Computed values

Boltzmann equation in the hybrid HSE06 run on BeCo₂O₄ (Fd3̄m), temperature: 300 finished: mean lattice thermal conductivity in HSE06 at 300 K = 75.9 W/(m K), lattice thermal conductivity in its worst direction at 300 K by the Boltzmann equation in HSE06 = 75.90 W/(m K), ratio of the best direction's lattice thermal conductivity to the worst's at 300 K by the Boltzmann equation in HSE06 = 1.00, mean width of the phonons, as a share of their frequency, at 300 K by the Boltzmann equation in HSE06 = 0.23 %, share of the lattice thermal conductivity that is tunnelling between modes at 300 K by the Boltzmann equation in HSE06 = 0.53 %